DFT results

formula; symmetry; case; theory; remark; result
tetragonal Pd7SnSb2As2; I4/mmm, tetragonal; 119Sn Mössbauer parameters; DFT (r2SCAN); -; "isomer shift against CaSnO3 or SnO2 (Sn) 1.68 mm/s; quadrupole splitting (Sn) -0.26 mm/s; field gradient Vzz (Sn) 3.20 ×10²¹ V/m²; field gradient's asymmetry (Sn) 0.00"
orthorhombic Ca3Pd3In; Cmcm, orthorhombic; -; DFT (r2SCAN); -; "field gradient Vzz (In) 18.6 ×10²¹ V/m²; field gradient's asymmetry (In) 0.27; quadrupole coupling size (In) 347 MHz; highest NQR line (In) 57.4 MHz"
tetragonal Hf4NbN4; I4/m, tetragonal; -; DFT (r2SCAN); -; "shear modulus 152 GPa; Young's modulus 380 GPa"
Zr18.18Al18.18O63.64 glass (at.%); -; holes trapped by the film itself, mean value for the sites sampled; hybrid DFT (HSE06); "this method missed its lab check; a learned potential made the glass; only 2 of 6 sites gave a value"; "vertical level above valence band (charge +2 to +1) 4.97 eV; vertical level below conduction band (charge +2 to +1) 0.29 eV"
monoclinic Cu4Ag2Au5; C2/m, monoclinic; -; DFT (r2SCAN); -; "interband ε2 (3 eV) 6.7; interband ε2 (5 eV) 4.5"
Bi(0001) on top of fluorite-type ThO2(110); -; -; r2SCAN+rVV10; this method failed a lab check: a work of adhesion's change between two substrates; "work of separation 0.39 J/m²; work of adhesion (at most twice the metal's surface energy) 0.39 J/m²"
orthorhombic ZrIrPtAu; Pmmm, orthorhombic; -; PET-OMat-S (machine-learned potential); -; "shear modulus (Hill average) 87.95 GPa; Young's modulus (Hill average) 230.8 GPa; Poisson's ratio (Hill average) 0.312; longitudinal speed of sound in a polycrystal 4.390 km/s; transverse speed of sound in a polycrystal 2.295 km/s; elastic Debye temperature 298.5 K"
monoclinic AgGe3Te4; Pm, monoclinic; -; r2SCAN+rVV10; -; resistivity times mean free path along worst axis 26.8 ×10⁻¹⁶ Ω m²
monoclinic ordered Sb2Se1.5S1.5; P2_1/m, monoclinic; vacancy on the S sublattice, at (0.06, 0.25, 0.88) on a 2e lattice site; r2SCAN+rVV10 with HSE06 band edges; further charges may be stable; "zero phonon line (hole capture at charge -2) 1.06 eV; relaxation energy (hole capture at charge -2) 0.38 eV; mean phonon energy (hole capture at charge -2) 17 meV; lower bound on the Huang Rhys factor (hole capture at charge -2) 22.6; classical barrier to nonradiative capture (hole capture at charge -2) 0.31 eV; emission peak if radiative (hole capture at charge -2) 0.69 eV"
half-Heusler TaIrGe; -; -; r2SCAN+rVV10; -; formation energy -0.7 eV per atom
InAl2P2As; P3m1; -; hybrid DFT (HSE06); -; calculated band gap 2.1 eV
InSn2S3; Immm; -; DFT (r2SCAN); -; "unscreened plasma energy of free electrons 3.26 eV; least unscreened plasma energy over polarisations 2.97 eV; lowest plasmon 15.51 eV; interband onset 0.67 eV; sunlight absorbed by an opaque piece 53 %; daylight through a 10 nm film 23 %"